BiSc₂SbO₈ in Cmmm / r²SCAN + spin-orbit coupling / r²SCAN bandgap including SOC 1.14 eV
AlCo on amorphous ZrO2 / r2SCAN meta-GGA (remark: a learned potential made the glass; this method failed a lab check: effective work function on HfO₂) / effective metal work function 3.98 eV
Mg₂PtSn in P4/mmm / PET-MAD-S 1.6 (machine-learned potential) / lowest zone-center optical phonon frequency (negative if imaginary) 47.97 cm-1
iron diiodide (FeI₂) in C2/m, evaluated at temperature T = 300 K / r²SCAN+U+rVV10 / median vg of heat-carrying phonons along the κ_max direction 1.4 km/s / median lifetime of heat-carrying phonons along the direction of highest thermal conductivity 4.9 ps
La₂RhBr₂ in P3̄m1 / r²SCAN+D4 / shear modulus μ 11 GPa / modulus of elasticity in tension 30 GPa
Ce₂RhIn₈ in P4/mmm / r2SCAN meta-GGA / F_vib(50 K) 19 meV per atom / F_vib(100 K) 12 meV per atom / F_vib(200 K) -16 meV per atom / F_vib(298 K) -56 meV per atom / F_vib(600 K) -223 meV per atom / F_vib(1000 K) -504 meV per atom
amorphous Te₀.₇₇Si₀.₁₂Sb₀.₁₁ / a learned potential / density 5.337 g/cm^3 / number density (ρN) 27.946 atoms/nm³ / average CN 2.647
Ce₂CoSi₃ in P6/mmm, (101̄0) surface, terminated by a half layer of Ce over 2 Si / r2SCAN meta-GGA / surface relaxation Δz of the outer Ce atoms (relative to the slab center, outward positive) -0.13 Å
Ga8SbAs7 in F-43m, As vacancy, site 24g at 0.0 0.25 0.25 / HSE06 hybrid DFT (remark: further charges may be stable) / ε(+1/0) − Ev 0.91 eV / Ec − ε(+1/0) 0.00 eV
Ca₈Pt₂Sb in C2/m / r2SCAN meta-GGA / small-sphere absorption in water over the 400–700 nm range 31 μm²/μm³ / small-sphere absorption in water over the 700–1350 nm range 7.4 μm²/μm³
amorphous Y₀.₄₅Si₀.₃₃Al₀.₂₂O₁.₆₆ / HSE06 hybrid DFT (remark: a learned potential made the glass) / calculated band gap including tail states 5.479 eV
Cu₂CdGeTe₂S₂ in C2, N_{Te}, at the defect's most favorable μ limit / r²SCAN with HSE06 band edges / formation energy with the Fermi level at midgap 3.00 eV
Li5TaO5 in C2/m, at 300 K / r2SCAN meta-GGA / a-axis lattice thermal conductivity 3.8 W/(m K) / κL along b 7.7 W/(m K) / LTC along the c-axis 3.8 W/(m K)
KCa(CO3)F in P-6m2, (21-30) surface / r2SCAN meta-GGA / surface energy per unit area 0.5 J/m^2
YRu in P6₃/mmc / r2SCAN meta-GGA / V/N 23 Å³ per atom
Cd0.125Mg0.875S/ZnS0.0625Se0.9375 on GaAs(001) / HSE06 + spin-orbit coupling / conduction band discontinuity ΔEc (positive if higher in ZnS₀.₀₆₂₅Se₀.₉₃₇₅) -0.316 eV / valence band discontinuity ΔEv (positive if higher in Cd₀.₁₂₅Mg₀.₈₇₅S) -1.394 eV / calculated Eg(Cd₀.₁₂₅Mg₀.₈₇₅S) 4.050 eV / calculated Eg(ZnS₀.₀₆₂₅Se₀.₉₃₇₅) 2.340 eV